Calculated properties

TaOF3 (space group Cmcm)
functional: r²SCAN+rVV10
bulk-to-shear modulus ratio: 1.40
longitudinal acoustic velocity: 4.78 km s⁻¹
transverse acoustic velocity: 2.89 km s⁻¹
vm: 3.19 km s⁻¹
θ_Debye: 407 K
minimum phonon thermal conductivity: 1.1 W m-1 K-1

Tl2Te (space group P-3m1)
functional: r²SCAN+rVV10
compression modulus: 23 GPa

CaCo(SO4)2 (space group C2/m)
functional: r²SCAN+U
volume: 12.4 Å3/atom

Zr3Sn2Se8 (space group C2/m), In on Sn's site
functional: r²SCAN+rVV10 with HSE06 band edges
remark: further charges may be stable
PL FWHM (300 K, electron capture, initial charge 0): 0.26 eV

Er3CoSi3 (space group C2/m)
functional: HSE06
remark: 4f levels left out
computed band gap: 0.00 eV

AgCu2SbSe4 (space group I-42m)
functional: r2SCAN
400–700 nm absorption cross section per volume of a sphere in water in the small-particle limit: 12 μm²/μm³
700–1350 nm absorption cross section per volume of a sphere in water in the small-particle limit: 7.6 μm²/μm³

ordered ZnSe0.5S0.5 (space group P-4m2)
functional: a model fitted to full electron-phonon transport (PBEsol, on bands fitted to HSE06's, with spin-orbit coupling)
highest direction-averaged hole power factor (PF), modeled by a fit to full matrix elements: 7.3 μW/(cm K²)

SrLaCuTe3 (space group Cmcm), Zn-for-Cu substitution (Zn(Cu)), 1/6 substitution
functional: r2SCAN
cell length a: 4.434 Å
unit-cell parameter b: 14.63 Å
c lattice constant: 12.00 Å
average distance from the dopant site to its 4 nearest neighbors: 2.685 Å
relative change in volume per atom: 0.362 %

Ca12Zn5In (space group Immm)
functional: r2SCAN
elastic stiffness constant C44: 18.1 GPa
elastic stiffness constant C55: 17.5 GPa
elastic stiffness constant C66: 18.7 GPa

YPt4Zn8 (space group I4/mmm)
functional: r2SCAN
Re(ε) at 633 nm: -9.6
Im(ε) at 633 nm: 8.7

Ca3PN (space group Pm-3m)
functional: r²SCAN+SOC
undoped electrical conductivity over relaxation time at 600 K: 9.5e-05 ×10¹⁸ per Ω m s
undoped electrical conductivity over relaxation time at 900 K: 0.0069 ×10¹⁸ per Ω m s

Cs2ZnTiS4 (space group Fddd)
functional: r²SCAN+rVV10
volume: 30.4 Å3/atom

ReGa3 (space group P4_2/mnm)
functional: r2SCAN
volume: 18.4 Å3/atom

DyHCl2 (space group P63/mmc)
functional: HSE06
remark: 4f levels left out
computed minimum direct energy gap: 5.38 eV
computed fundamental gap including spin–orbit effects: 5.33 eV

SrGaSiH (space group P3m1), (10-10) plane strained biaxially by +2.4%, remaining dimensions unchanged
functional: HSE06
remark: doubtful: two programs disagree under PBEsol
hole effective mass mh* harmonically averaged over directions: 0.202 m_e

Mn2I3Br3 (space group Pm)
functional: r²SCAN+U+rVV10
modulus of the Mn atomic spin moment with SO coupling: 4.42 μ_B
modulus of the I atomic spin moment with SO coupling: 0.17 μ_B
spin contribution to the total magnetic moment with SOC: 8.63 μB per formula unit

Y3ThN3F2 (space group R3m)
functional: r2SCAN
formation energy from the elements: -2.57 eV/atom

MnIn22SiAs8Se24 (021) (space group Cm)
functional: r²SCAN+rVV10
remark: perhaps lowered by a distortion
surface energy σ: 0.60 J m⁻²

CdSO4·H2O (space group P2_1/c)
functional: r2SCAN
root-mean-square displacement of cadmium atoms along a at 298 K: 0.100 Å
b-axis RMS displacement of Cd at 298 K: 0.113 Å
rms displacement of Cd along c at 298 K: 0.114 Å
root-mean-square displacement of hydrogen atoms along a at 298 K: 0.158 Å
b-axis RMS displacement of H at 298 K: 0.160 Å
rms displacement of H along c at 298 K: 0.180 Å

SrCrF5 (space group P212121)
functional: r²SCAN+U
shear modulus μ: 20.6 GPa
modulus of elasticity: 52.5 GPa
ν: 0.27
density: 4.20 g/cm^3
incompressibility K: 35.4 GPa
universal elastic anisotropy index: 1.2

Ag2RhCl6 (space group R-3), neutral Cl vacancy, 36-atom cell
functional: HSE06+D3(BJ)
near-Fermi-level density of states (DOS, window half-width ≈ 0.4 eV): 0.536 states/eV per atom

BiSc2O2 (space group I4/mmm)
functional: PBEsol with the coupling to phonons
γ: 2.05 mJ/(mol K²)

LiNiPO4 (space group Cmcm)
functional: r²SCAN+U with the gap of HSE06, with independent particles
imaginary part of the film's refractive index at 193 nm: 0.25
193 nm refractive index (RI) of the film: 1.91

Li2W2O7 (space group P-1)
functional: r2SCAN
square root of the per-axis mean-square displacement (MSD) of Li at 0 K: 0.087 Å
square root of the per-axis mean-square displacement (MSD) of W at 0 K: 0.030 Å
square root of the per-axis mean-square displacement (MSD) of O at 0 K: 0.058 Å

SrPtAs (space group I4_1md)
functional: RPA@r²SCAN
total energy with respect to the P63/mmc structure: -5.04 meV atom⁻¹

NbSbO4 (space group P-1)
functional: r2SCAN
band gap Eg neglecting spin-orbit coupling (r2SCAN): 2.70 eV
expt.: NbSbO4 (Pna21): band gap = 3.12 eV (powder)

TaW7 (space group C2/m)
functional: PBEsol
formation energy from the elements: -0.05 eV/atom

PdCr2O6 (space group Pnnm), temp. 600 K
functional: r²SCAN+U
median phonon MFP for thermal transport: 37 nm
κ-weighted median phonon speed: 3.8 km s⁻¹
median lifetime of the phonons responsible for heat conduction: 7.8 ps

Ti6GeN (space group R-3m)
functional: r2SCAN
compression modulus: 148 GPa

GaAl3BAs5 (space group R3m), R3m atomic arrangement with 21% mixed pairs
functional: HSE06
formation energy from the elements: -0.36 eV/atom

CaOBr (space group C2/m)
functional: HSE06+D3
computed Eg (direct): 5.077 eV

AgIn2AsTe2 (space group I-4m2)
functional: r2SCAN
high-frequency dielectric constant ε∞ (r2SCAN): 12.26